Task: estimate the PBEsol result for MnBa2B2O6 in C2/m (remark: not the ground state).
Answer: cell volume (22 atoms) 278.4 Å³

Task: estimate the r²SCAN result for Ta5Si4 in Pnma.
Answer: cell volume 559.1 Å³, number of atoms in the cell 36 and volume per atom 15.53 Å³

Task: estimate the PET-OMAD-S (machine-learned potential) result for Ag2LaLi in R-3m.
Answer: cell volume (hexagonal axes) 275.6 Å³ and number of formula units Z 3

Task: estimate the optB86b-vdW result for MoGeHf in I4mm.
Answer: unit cell volume (6 atoms) 102.6 Å³ and volume per atom 17.10 Å³

Q: What does MACE-MPA-0 (machine-learned potential) give for AuCuRb10O4Te2 in I4/mmm?
A: The conventional cell volume is 1222 Å³ and the number of atoms in the cell is 36.

Q: What does rVV10 give for W2Mo2Te7Se in Pm?
A: The conventional cell volume is 312.4 Å³ and the number of atoms in the cell is 12.

Q: What does r2SCAN+rVV10 give for MoW2Te4S2 in P3m1?
A: The unit cell volume is 211.8 Å³ and the number of formula units Z is 1.

Task: estimate the EAM (force field) result for Ni6PdPt2 in P4_2/mnm.
Answer: unit cell volume 215.1 Å³ and number of formula units Z 2